Simulation summary

Compound; Symmetry; Case; measured; Method; Remark; Effective mass of electrons [m_0]
GeSc2Te; I-42d, no. 122; -; -; PBEsol; doubtful; 1.10
MgCd2Te3; C2; -; -; r2SCAN; -; 0.11
Cs2PdI2Br2; Pmm2; -; -; r²SCAN+rVV10; -; 0.87
Sr3Al2O6 (tristrontium aluminate); I4/mmm, no. 139; +1.2% (100) biaxial strain; -; MS0; -; 0.59
HfMoO8W; P3m1, no. 156; -; -; LDA; -; 0.83
C12H8N2NaO8P; P-1, no. 2; -; -; r²SCAN+rVV10; -; 11.00
Si; C2/m; +3.6% biaxial strain in the (010) plane, other dimensions held; unstrained Si (phase not stated): electron mass 0.19 m_e (lowest value of the anisotropic mass); r2SCAN; -; 0.28
CdF8Tl2; C2/m, no. 12; -; -; r2SCAN; -; 0.45
Na3TaS4 (sodium tetrathiotantalate); Fdd2, no. 43; -; -; r2SCAN; -; 1.60
SrSn5Te6; C2/m; -; -; r²SCAN+rVV10; -; 0.19
La3LuZr4O14; R-3m; -; -; r2SCAN; -; 0.85
monoclinic benzene (C6H6); P21/c, no. 14; at a pressure of 4 GPa; -; r²SCAN+D3(BJ); -; 1.01